Computed values

* HfTiVN3 [P3m1]: r2SCAN cell volume V 59.76 Å³, number of formula units Z 1
* GeSe [Pnma]: PBEsol unit cell volume 173.4 Å³, number of atoms in the cell 8, volume per atom 21.67 Å³
* ZrS2 [Fd-3m]: r2SCAN+rVV10 cell volume (48 atoms) 1122 Å³, volume per atom 23.37 Å³
* ZrNb5C6 [C2/m]: r2SCAN unit-cell volume (Z = 2) 276.3 Å³